Calculated properties

r2SCAN+U predicts that manganous carbonate (P2/c, #13) has a mean onsite force constant of the manganese atoms of 130 N/m, a mean onsite force constant of the carbon atoms of 896 N/m and a mean onsite force constant of the oxygen atoms of 397 N/m. r2SCAN+rVV10 gives In3AlAs4 (P-43m) a mean onsite force constant of the indium atoms of 136 N/m, a mean onsite force constant of the aluminum atoms of 144 N/m and a mean onsite force constant of the arsenic atoms of 158 N/m. r2SCAN+U predicts that olivine cobalt(III) phosphate has a mean onsite force constant of the cobalt atoms of 248 N/m, a mean onsite force constant of the phosphorus atoms of 922 N/m and a mean onsite force constant of the oxygen atoms of 337 N/m. r2SCAN+rVV10 predicts that Cd2SnSiAs4 (I-42m) has a mean onsite force constant of the cadmium atoms of 101 N/m, a mean onsite force constant of the tin atoms of 144 N/m, a mean onsite force constant of the silicon atoms of 184 N/m and a mean onsite force constant of the arsenic atoms of 152 N/m. r2SCAN meta-GGA predicts that CaAuIn<sub>2</sub> (Cmcm, #63) has a mean onsite force constant of the calcium atoms of 55 N/m, a mean onsite force constant of the gold atoms of 83 N/m and a mean onsite force constant of the indium atoms of 84 N/m. r2SCAN meta-GGA predicts that Ba2CuZnO2Se2 (P3m1) has a mean onsite force constant of the barium atoms of 101 N/m, a mean onsite force constant of the copper atoms of 84 N/m, a mean onsite force constant of the zinc atoms of 114 N/m, a mean onsite force constant of the oxygen atoms of 123 N/m and a mean onsite force constant of the selenium atoms of 79 N/m. r2SCAN meta-GGA gives Sr<sub>2</sub>Al(CO<sub>3</sub>)F<sub>5</sub> (P2<sub>1</sub>/c, #14) a mean onsite force constant of the strontium atoms of 119 N/m, a mean onsite force constant of the aluminum atoms of 396 N/m, a mean onsite force constant of the carbon atoms of 909 N/m, a mean onsite force constant of the oxygen atoms of 403 N/m and a mean onsite force constant of the fluorine atoms of 133 N/m. r2SCAN+U gives stillwellite (CeSiBO<sub>5</sub>) (P3<sub>1</sub>, #144) a mean onsite force constant of the cerium atoms of 185 N/m, a mean onsite force constant of the silicon atoms of 746 N/m, a mean onsite force constant of the boron atoms of 495 N/m and a mean onsite force constant of the oxygen atoms of 338 N/m. r2SCAN meta-GGA predicts that Heusler Ru<sub>2</sub>HfSn (Fm-3m, #225) has a mean onsite force constant of the ruthenium atoms of 211 N/m, a mean onsite force constant of the hafnium atoms of 217 N/m and a mean onsite force constant of the tin atoms of 200 N/m. r2SCAN meta-GGA predicts that Rb<sub>3</sub>CuO<sub>2</sub> (P2<sub>1</sub>/c, #14) has a mean onsite force constant of the rubidium atoms of 40 N/m, a mean onsite force constant of the copper atoms of 212 N/m and a mean onsite force constant of the oxygen atoms of 123 N/m.